- rhombohedral LaPd₄In₃ (R3̄m, #166): DFT-r2SCAN La 5d projected DOS at the Fermi level (states/eV per La atom) 0.87, La 4f projected DOS at the Fermi level (states/eV per La atom) 0.078, Pd 4d projected DOS at the Fermi level (states/eV per Pd atom) 0.21, In 5s projected DOS at the Fermi level (states/eV per In atom) 0.081, In 5p projected DOS at the Fermi level (states/eV per In atom) 0.42
- Ba2Co2As2N (P-1): DFT-r2SCAN Ba 5d projected DOS at the Fermi level (states/eV per Ba atom) 0.15, Co 3d projected DOS at the Fermi level (states/eV per Co atom) 0.66, As 4s projected DOS at the Fermi level (states/eV per As atom) 0.010, As 4p projected DOS at the Fermi level (states/eV per As atom) 0.22, N 2p projected DOS at the Fermi level (states/eV per N atom) 0.17
- cubic CrRh₃S₄ (P4̄3m, #215): DFT-r2SCAN Cr 3d projected DOS at the Fermi level (states/eV per Cr atom) 0.88, Rh 4d projected DOS at the Fermi level (states/eV per Rh atom) 0.70, S 3p projected DOS at the Fermi level (states/eV per S atom) 0.35
- tetragonal HfV₂ (I4/mmm, #139): DFT-r2SCAN Hf 5d projected DOS at the Fermi level (states/eV per Hf atom) 0.62, V 3d projected DOS at the Fermi level (states/eV per V atom) 0.81
- Sr2AgAu3Zn4 (P-4m2): DFT-r2SCAN Sr 4d projected DOS at the Fermi level (states/eV per Sr atom) 0.57, Ag 4d projected DOS at the Fermi level (states/eV per Ag atom) 0.036, Au 5d projected DOS at the Fermi level (states/eV per Au atom) 0.056, Zn 3d projected DOS at the Fermi level (states/eV per Zn atom) 0.005
- monoclinic Sc₆Sb₃As₂Se (C2/m, #12): DFT-r2SCAN Sc 3d projected DOS at the Fermi level (states/eV per Sc atom) 0.36, Sb 5s projected DOS at the Fermi level (states/eV per Sb atom) 0.001, Sb 5p projected DOS at the Fermi level (states/eV per Sb atom) 0.087, As 4s projected DOS at the Fermi level (states/eV per As atom) 0.001, As 4p projected DOS at the Fermi level (states/eV per As atom) 0.053, Se 4p projected DOS at the Fermi level (states/eV per Se atom) 0.042
- monoclinic Nb₂BeGe (P2₁/m, #11): DFT-r2SCAN Nb 4d projected DOS at the Fermi level (states/eV per Nb atom) 0.39, Ge 4s projected DOS at the Fermi level (states/eV per Ge atom) 0.003, Ge 4p projected DOS at the Fermi level (states/eV per Ge atom) 0.038
- cubic Ag₇Au (Fm3̄m, #225): DFT-r2SCAN Ag 4d projected DOS at the Fermi level (states/eV per Ag atom) 0.035, Au 5d projected DOS at the Fermi level (states/eV per Au atom) 0.079
- Sc4MgAl3 (P4/mmm): DFT-r2SCAN Sc 3d projected DOS at the Fermi level (states/eV per Sc atom) 0.83, Al 3p projected DOS at the Fermi level (states/eV per Al atom) 0.15
- tetragonal La₂TiIr₃Ge₄ (P4̄m2, #115): DFT-r2SCAN La 5d projected DOS at the Fermi level (states/eV per La atom) 0.63, La 4f projected DOS at the Fermi level (states/eV per La atom) 0.12, Ti 3d projected DOS at the Fermi level (states/eV per Ti atom) 1.33, Ir 5d projected DOS at the Fermi level (states/eV per Ir atom) 0.61, Ge 4s projected DOS at the Fermi level (states/eV per Ge atom) 0.042, Ge 4p projected DOS at the Fermi level (states/eV per Ge atom) 0.38
- tetragonal Y₂MnNi₃Ga₄ (P4̄m2, #115): DFT-r2SCAN Y 4d projected DOS at the Fermi level (states/eV per Y atom) 0.75, Mn 3d projected DOS at the Fermi level (states/eV per Mn atom) 0.53, Ni 3d projected DOS at the Fermi level (states/eV per Ni atom) 0.56, Ga 4s projected DOS at the Fermi level (states/eV per Ga atom) 0.033, Ga 4p projected DOS at the Fermi level (states/eV per Ga atom) 0.49
- orthorhombic LaYGaSn (Amm2, #38): DFT-r2SCAN La 5d projected DOS at the Fermi level (states/eV per La atom) 0.60, La 4f projected DOS at the Fermi level (states/eV per La atom) 0.041, Y 4d projected DOS at the Fermi level (states/eV per Y atom) 0.59, Ga 4s projected DOS at the Fermi level (states/eV per Ga atom) 0.011, Ga 4p projected DOS at the Fermi level (states/eV per Ga atom) 0.20, Sn 5s projected DOS at the Fermi level (states/eV per Sn atom) 0.005
- orthorhombic Mg₁₄TiCu (Amm2, #38): DFT-r2SCAN Ti 3d projected DOS at the Fermi level (states/eV per Ti atom) 1.94, Cu 3d projected DOS at the Fermi level (states/eV per Cu atom) 0.077
- YIrBN (P4/nmm): DFT-r2SCAN Y 4d projected DOS at the Fermi level (states/eV per Y atom) 0.14, Ir 5d projected DOS at the Fermi level (states/eV per Ir atom) 0.27, B 2p projected DOS at the Fermi level (states/eV per B atom) 0.048, N 2p projected DOS at the Fermi level (states/eV per N atom) 0.027
- tetragonal RhPtAg (P4/nmm, #129): DFT-r2SCAN Rh 4d projected DOS at the Fermi level (states/eV per Rh atom) 1.41, Pt 5d projected DOS at the Fermi level (states/eV per Pt atom) 0.63, Ag 4d projected DOS at the Fermi level (states/eV per Ag atom) 0.052
- tetragonal AcHg₂Al₂ (P4/nmm, #129): DFT-r2SCAN Ac 6d projected DOS at the Fermi level (states/eV per Ac atom) 0.51, Ac 5f projected DOS at the Fermi level (states/eV per Ac atom) 0.11, Hg 5d projected DOS at the Fermi level (states/eV per Hg atom) 0.026, Al 3p projected DOS at the Fermi level (states/eV per Al atom) 0.29
- orthorhombic MgNiSb (Pnma, #62): DFT-r2SCAN Ni 3d projected DOS at the Fermi level (states/eV per Ni atom) 0.69, Sb 5s projected DOS at the Fermi level (states/eV per Sb atom) 0.030, Sb 5p projected DOS at the Fermi level (states/eV per Sb atom) 0.50
- tetragonal V₂CoRh₉ (P4/mmm, #123): DFT-r2SCAN V 3d projected DOS at the Fermi level (states/eV per V atom) 0.61, Co 3d projected DOS at the Fermi level (states/eV per Co atom) 1.03, Rh 4d projected DOS at the Fermi level (states/eV per Rh atom) 0.61
- tetragonal NbGa₂Al (I4̄m2, #119): DFT-r2SCAN Nb 4d projected DOS at the Fermi level (states/eV per Nb atom) 0.39, Ga 4s projected DOS at the Fermi level (states/eV per Ga atom) 0.001, Ga 4p projected DOS at the Fermi level (states/eV per Ga atom) 0.023, Al 3p projected DOS at the Fermi level (states/eV per Al atom) 0.022
- trigonal TaMo₃Ga₂C₂ (P3m1, #156): DFT-r2SCAN Ta 5d projected DOS at the Fermi level (states/eV per Ta atom) 0.73, Mo 4d projected DOS at the Fermi level (states/eV per Mo atom) 0.89, Ga 4s projected DOS at the Fermi level (states/eV per Ga atom) 0.072, Ga 4p projected DOS at the Fermi level (states/eV per Ga atom) 0.19, C 2p projected DOS at the Fermi level (states/eV per C atom) 0.12
- tetragonal VNiAl₂ (P4/mmm, #123): DFT-r2SCAN V 3d projected DOS at the Fermi level (states/eV per V atom) 1.00, Ni 3d projected DOS at the Fermi level (states/eV per Ni atom) 0.53, Al 3p projected DOS at the Fermi level (states/eV per Al atom) 0.15
- monoclinic Mg₂Cu₄Au₃ (C2/m, #12): DFT-r2SCAN Cu 3d projected DOS at the Fermi level (states/eV per Cu atom) 0.078, Au 5d projected DOS at the Fermi level (states/eV per Au atom) 0.057
- FeCo2 (C2/m): DFT-r2SCAN Fe 3d projected DOS at the Fermi level (states/eV per Fe atom) 0.37, Co 3d projected DOS at the Fermi level (states/eV per Co atom) 0.68
- tetragonal SrPtSn₂Si (I4mm, #107): DFT-r2SCAN Sr 4d projected DOS at the Fermi level (states/eV per Sr atom) 0.16, Pt 5d projected DOS at the Fermi level (states/eV per Pt atom) 0.17, Sn 5s projected DOS at the Fermi level (states/eV per Sn atom) 0.045, Sn 5p projected DOS at the Fermi level (states/eV per Sn atom) 0.25, Si 3p projected DOS at the Fermi level (states/eV per Si atom) 0.30
- hexagonal Sr₄Au₉In₁₃ (P6̄m2, #187): DFT-r2SCAN Sr 4d projected DOS at the Fermi level (states/eV per Sr atom) 0.42, Au 5d projected DOS at the Fermi level (states/eV per Au atom) 0.088, In 5s projected DOS at the Fermi level (states/eV per In atom) 0.079, In 5p projected DOS at the Fermi level (states/eV per In atom) 0.45
- Fe3Al4 (C2/m): DFT-r2SCAN Fe 3d projected DOS at the Fermi level (states/eV per Fe atom) 0.40, Al 3p projected DOS at the Fermi level (states/eV per Al atom) 0.14
- orthorhombic Ba₅Zn₆ (Cmmm, #65): DFT-r2SCAN Ba 5d projected DOS at the Fermi level (states/eV per Ba atom) 1.34, Zn 3d projected DOS at the Fermi level (states/eV per Zn atom) 0.007
- hexagonal BaPd₄Ga₆ (P6̄m2, #187): DFT-r2SCAN Ba 5d projected DOS at the Fermi level (states/eV per Ba atom) 0.31, Pd 4d projected DOS at the Fermi level (states/eV per Pd atom) 0.20, Ga 4s projected DOS at the Fermi level (states/eV per Ga atom) 0.077, Ga 4p projected DOS at the Fermi level (states/eV per Ga atom) 0.27
- Er2CoSi2 (C2/m): DFT-r2SCAN Er 5d projected DOS at the Fermi level (states/eV per Er atom) 0.49, Co 3d projected DOS at the Fermi level (states/eV per Co atom) 0.55, Si 3p projected DOS at the Fermi level (states/eV per Si atom) 0.15
- orthorhombic La₅Au₂Si₂ (Cmce, #64): DFT-r2SCAN La 5d projected DOS at the Fermi level (states/eV per La atom) 1.08, La 4f projected DOS at the Fermi level (states/eV per La atom) 0.098, Au 5d projected DOS at the Fermi level (states/eV per Au atom) 0.066, Si 3p projected DOS at the Fermi level (states/eV per Si atom) 0.31
- orthorhombic Sr₂CuAg (Amm2, #38): DFT-r2SCAN Sr 4d projected DOS at the Fermi level (states/eV per Sr atom) 0.69, Cu 3d projected DOS at the Fermi level (states/eV per Cu atom) 0.055, Ag 4d projected DOS at the Fermi level (states/eV per Ag atom) 0.032
- monoclinic Sc₄BiSbSe₂ (P2/m, #10): DFT-r2SCAN Sc 3d projected DOS at the Fermi level (states/eV per Sc atom) 0.84, Bi 6s projected DOS at the Fermi level (states/eV per Bi atom) 0.004, Bi 6p projected DOS at the Fermi level (states/eV per Bi atom) 0.13, Sb 5s projected DOS at the Fermi level (states/eV per Sb atom) 0.005, Sb 5p projected DOS at the Fermi level (states/eV per Sb atom) 0.098, Se 4p projected DOS at the Fermi level (states/eV per Se atom) 0.051